crystal & space group & theory & HSE06 direct–fundamental gap difference including SOC [eV] & HSE06 band gap reduction due to spin-orbit coupling [eV] \\
\hline
orthorhombic SnCu4S4 & Pnma, No. 62 & HSE06 with spin-orbit coupling & 0.00 & 0.00 \\